Calculated properties

[r2SCAN] BaNb₂O₆ (space group R3m, no. 160): hydrostatic piezoelectric coefficient = 15.4 pC/N, least principal strain coefficient in a field along the polar axis = -4.6 pC/N, largest piezoelectric shear coefficient = 33.8 pC/N, largest coupling of a shear thickness vibration = 9.6 %
[r2SCAN] NaMoO₂(AsO₄) (space group Pca2₁, no. 29): hydrostatic piezoelectric coefficient = 0.1 pC/N, least principal strain coefficient in a field along the polar axis = -0.4 pC/N, largest piezoelectric shear coefficient = 0.8 pC/N, largest coupling of a shear thickness vibration = 0.0 %
[r2SCAN] LiTaWO₆ (space group R3, no. 146): hydrostatic piezoelectric coefficient = 8.4 pC/N, least principal strain coefficient in a field along the polar axis = -0.5 pC/N, largest piezoelectric shear coefficient = 112.3 pC/N, largest coupling of a shear thickness vibration = 58.6 %
[r2SCAN] Mg(IO₃)₂ (space group P2₁, no. 4): hydrostatic piezoelectric coefficient = 37.5 pC/N, largest piezoelectric shear coefficient = 38.7 pC/N, largest coupling of a shear thickness vibration = 29.3 %